First-principles data

ZnNiF5 [C2/c, no. 15] by r2SCAN+U → nearest neighbours (Ni–F) 1.80 Å, nearest neighbours (Zn–F) 1.95 Å
SmPtSn [Pnma, no. 62] by r²SCAN → nearest neighbours (Pt–Sn) 2.70 Å, nearest neighbours (Sm–Pt) 3.07 Å
Ba2Pd6GeSb [C2/m, no. 12] by r²SCAN → nearest neighbours (Pd–Ge) 2.48 Å, nearest neighbours (Pd–Sb) 2.64 Å, nearest neighbours (Ba–Pd) 3.22 Å
SrPt5As2 [Immm] by r²SCAN → nearest neighbours (Pt–As) 2.39 Å, nearest neighbours (Sr–As) 3.21 Å
NbNiB [Cmcm, no. 63] by r²SCAN → nearest neighbours (B–B) 1.79 Å, nearest neighbours (Ni–B) 2.25 Å, nearest neighbours (Nb–B) 2.40 Å
Cs6HCl2F3 [C2/m, no. 12] by r2SCAN+rVV10 → nearest neighbours (Cs–F) 2.97 Å, nearest neighbours (Cs–H) 3.24 Å, nearest neighbours (Cs–Cl) 3.35 Å
Ba2SrNp3N8 [R3m] by r²SCAN → nearest neighbours (Np–N) 2.14 Å, nearest neighbours (Sr–N) 2.46 Å, nearest neighbours (Ba–N) 2.62 Å
K2PuBr2Cl4 [C2/m, no. 12] by r2SCAN+U → nearest neighbours (Pu–Cl) 2.60 Å, nearest neighbours (Pu–Br) 2.77 Å, nearest neighbours (K–Cl) 3.22 Å
Hf3Co2In3 [P-62m, no. 189] by r²SCAN → nearest neighbours (Hf–Co) 2.71 Å, nearest neighbours (Co–In) 2.85 Å
Ba3In2(PO4)4 [P21/c] by r²SCAN → nearest neighbours (P–O) 1.52 Å, nearest neighbours (In–O) 2.13 Å, nearest neighbours (Ba–O) 2.63 Å
Mg14VZn [P-6m2] by r²SCAN → nearest neighbours (Mg–Mg) 3.05 Å, nearest neighbours (Mg–Zn) 3.05 Å, nearest neighbours (Mg–V) 3.07 Å
K2CuNiF6 [P4/mmm] by r2SCAN+U → nearest neighbours (Cu–F) 1.99 Å, nearest neighbours (Ni–F) 2.00 Å, nearest neighbours (K–F) 2.82 Å
Ba5Au2Sb [I4/mcm, no. 140] by r²SCAN → nearest neighbours (Au–Au) 3.25 Å, nearest neighbours (Ba–Au) 3.39 Å, nearest neighbours (Ba–Sb) 3.74 Å
YCuZnAs2 [P3m1, no. 156] by r²SCAN → nearest neighbours (Cu–As) 2.47 Å, nearest neighbours (Zn–As) 2.47 Å, nearest neighbours (Y–As) 2.85 Å
ZrNb2Ge [Cmcm, no. 63] by r²SCAN → nearest neighbours (Nb–Nb) 2.73 Å, nearest neighbours (Nb–Ge) 2.76 Å, nearest neighbours (Zr–Ge) 2.81 Å
TiSnNbO6 [P-31c] by r2SCAN+U → nearest neighbours (Ti–O) 1.98 Å, nearest neighbours (Nb–O) 2.00 Å, nearest neighbours (Sn–O) 2.14 Å
triple perovskite NaBa3Ir2O9 [P63/mmc, no. 194] by r²SCAN → nearest neighbours (Ir–O) 1.88 Å, nearest neighbours (Na–O) 2.23 Å, nearest neighbours (Ba–O) 2.94 Å
Mg3In2Bi [P4/mmm, no. 123] by r²SCAN → nearest neighbours (Mg–In) 3.14 Å, nearest neighbours (Mg–Bi) 3.33 Å
Er5Ir4Si10 [P4/mbm, no. 127] by r²SCAN → nearest neighbours (Si–Si) 2.35 Å, nearest neighbours (Ir–Si) 2.37 Å, nearest neighbours (Er–Si) 2.85 Å
Nb2VB6 [P6/mmm, no. 191] by r²SCAN → nearest neighbours (B–B) 1.77 Å, nearest neighbours (V–B) 2.31 Å, nearest neighbours (Nb–B) 2.43 Å
Mn3Sn2Ge [P6/mmm, no. 191] by r²SCAN → nearest neighbours (Mn–Ge) 2.60 Å, nearest neighbours (Mn–Mn) 2.60 Å, nearest neighbours (Mn–Sn) 2.75 Å
Pb2TiF8 [C2/m, no. 12] by r²SCAN → nearest neighbours (Ti–F) 1.84 Å, nearest neighbours (Pb–F) 2.36 Å
Cs2Ag2SnS4 [P42/mcm, no. 132] by r2SCAN+rVV10 → nearest neighbours (Sn–S) 2.41 Å, nearest neighbours (Ag–S) 2.63 Å, nearest neighbours (Cs–S) 3.65 Å
Ba2Mn3As2O2 [I4/mmm, no. 139] by r²SCAN → nearest neighbours (Mn–O) 2.11 Å, nearest neighbours (Mn–As) 2.57 Å, nearest neighbours (Ba–O) 2.76 Å
YIn5 [Cmmm, no. 65] by r²SCAN → nearest neighbours (In–In) 3.21 Å, nearest neighbours (Y–In) 3.30 Å
Bi4SnTe7 [P-3m1, no. 164] by r2SCAN+rVV10 → nearest neighbours (Bi–Te) 3.06 Å, nearest neighbours (Sn–Te) 3.15 Å
ScCo5Al4 [P4/mmm, no. 123] by r²SCAN → nearest neighbours (Co–Al) 2.46 Å, nearest neighbours (Sc–Co) 2.66 Å
BaIn4Sn2 [P42/mnm, no. 136] by r²SCAN → nearest neighbours (In–Sn) 3.04 Å, nearest neighbours (Ba–Sn) 3.71 Å
Li4BiScO6 [C2, no. 5] by r²SCAN → nearest neighbours (Bi–O) 2.10 Å, nearest neighbours (Sc–O) 2.11 Å, nearest neighbours (Li–O) 2.13 Å
Hf2MoCr3 [R-3m, no. 166] by r²SCAN → nearest neighbours (Mo–Cr) 2.56 Å, nearest neighbours (Hf–Cr) 3.00 Å
La2NiCuBi4 [P-4m2, no. 115] by r2SCAN+rVV10 → nearest neighbours (Cu–Bi) 2.68 Å, nearest neighbours (Ni–Bi) 2.68 Å, nearest neighbours (Bi–Bi) 3.23 Å, nearest neighbours (La–Ni) 3.26 Å
Li2YAlGe2 [Pmc21, no. 26] by r²SCAN → nearest neighbours (Al–Ge) 2.52 Å, nearest neighbours (Li–Ge) 2.63 Å, nearest neighbours (Y–Ge) 2.88 Å